Simulation summary

When HfC (P-6m2) is calculated with GGA-PBE, the volume of the conventional unit cell (2 atoms) is 26.33 Å³. When orthorhombic WSi₃O₈ (Immm, orthorhombic) is calculated with r²SCAN, the volume of the conventional unit cell is 208.7 Å³ and the number of atoms in the cell is 24. When tetragonal In₂PAs (P4̄m2, tetragonal) is calculated with PBEsol+D3(BJ)-ATM, the volume of the conventional unit cell is 104.2 Å³ and the number of formula units Z is 1. We ran r2SCAN+rVV10 on orthorhombic BaTlF₅ (Pnma, orthorhombic) and found that its volume of the conventional unit cell (28 atoms) is 406.0 Å³. When CsAc(TeO3)2 (C2/c) is calculated with r²SCAN, the volume of the conventional unit cell (40 atoms) is 837.2 Å³. When orthorhombic Ba₂CO₃F₂ (Pbcn, orthorhombic) is calculated with r²SCAN, the volume of the conventional unit cell is 513.6 Å³, the number of atoms in the cell is 32 and the volume per atom is 16.05 Å³. When hexagonal CaAs (P6₃/mmc, hexagonal) is calculated with r2SCAN+rVV10, the volume of the conventional unit cell is 103.0 Å³ and the number of formula units Z is 2. We ran r²SCAN on monoclinic Ta₂Se₂S (P2₁/m, monoclinic) and found that its volume of the conventional unit cell (Z = 2) is 195.3 Å³ and its volume per atom is 19.53 Å³. When rhombohedral CuGePS (R3m, rhombohedral) is calculated with r²SCAN, the volume of the conventional unit cell (hexagonal axes) is 224.5 Å³ and the number of formula units Z is 3. When triclinic HgZnCd₄Se₆ (P1, triclinic) is calculated with Stillinger-Weber (force field), the volume of the conventional unit cell (Z = 1) is 322.6 Å³. When tetragonal PdRu₃Hf₈ (P4/mmm, tetragonal) is calculated with r²SCAN, the volume of the conventional unit cell is 223.7 Å³ and the number of formula units Z is 1. When trigonal ZnPb₂I₆ (P3m1, trigonal) is calculated with PBEsol+D3, the volume of the conventional unit cell is 313.8 Å³ and the number of atoms in the cell is 9. When perovskite-type RbNbO3 (Amm2) is calculated with HSE, the volume of the conventional unit cell is 139.1 Å³ and the number of formula units Z is 2. When L11 AgPd (R3̄m, rhombohedral) is calculated with optB88-vdW, the volume of the conventional unit cell (hexagonal axes, Z = 3) is 97.57 Å³ and the volume per atom is 16.26 Å³. When orthorhombic Sc₂RbCl₇ (Cmmm, orthorhombic) is calculated with PET-MAD-S 1.6 (machine-learned potential), the volume of the conventional unit cell (20 atoms) is 530.3 Å³. When monoclinic Cd₂SrP₂ (C2/m, monoclinic) is calculated with r²SCAN, the volume of the conventional unit cell is 239.9 Å³ and the number of formula units Z is 2. We ran vdW-DF-cx on orthorhombic CdMgSe₂ (Amm2, orthorhombic) and found that its volume of the conventional unit cell is 451.1 Å³ and its number of formula units Z is 4. When tetragonal PtBaRb₂O₄ (I4̄m2, tetragonal) is calculated with HSE03, the volume of the conventional unit cell (Z = 2) is 300.3 Å³ and the volume per atom is 18.77 Å³. When trigonal W₄SeTe₇ (P3m1, trigonal) is calculated with rev-vdW-DF2, the volume of the conventional unit cell is 297.8 Å³, the number of formula units Z is 1 and the volume per atom is 24.81 Å³. We ran r²SCAN on Li3Sb (Fm-3m) and found that its volume of the conventional unit cell is 279.9 Å³ and its number of formula units Z is 4. We ran r2SCAN+rVV10 on Hf2ReN5 (Pnnm) and found that its volume of the conventional unit cell (32 atoms) is 497.6 Å³. We ran PET-MAD-S 1.6 (machine-learned potential) on hexagonal Zn₂IrY₃Mg₃ (P6̄2m, hexagonal) and found that its volume of the conventional unit cell (9 atoms) is 198.1 Å³. We ran r2SCAN+rVV10 on wurtz-kesterite SnCdAg₂S₄ and found that its volume of the conventional unit cell is 387.7 Å³ and its number of formula units Z is 2. When monoclinic CdGeAs₂ (cadmium germanium arsenide) (C2, monoclinic) is calculated with HSE, the volume of the conventional unit cell (8 atoms) is 203.4 Å³.